DFT results

## AsHSi in Cmc2_1
r2SCAN+rVV10 results
unit cell volume (Z = 4): 210.4 Å³

## cesium gold thallium germanide Cs2AuTlGe4 in Pmmn
r2SCAN+rVV10 results
unit-cell volume: 541.6 Å³
number of atoms in the cell: 16

## CaF4La2S2 in I4/mmm
r²SCAN results
cell volume: 310.5 Å³
number of formula units Z: 2
volume per atom: 17.25 Å³

## rubidium titanium vanadium sulfide Rb2TiVS4 in Fddd
r2SCAN+rVV10 results
unit cell volume (Z = 8): 1805 Å³